Simulation summary

| Compound | Space group | Method | Shear modulus μ [GPa] | Young modulus [GPa] | Poisson ratio | Mass per unit volume [g/cc] | Inverse volume compressibility [GPa] | Universal anisotropy |
|---|---|---|---|---|---|---|---|---|
| LaScHfPt2 | I-4m2 | r²SCAN | 27.5 | 76.3 | 0.39 | 10.9 | 113 | 1.3 |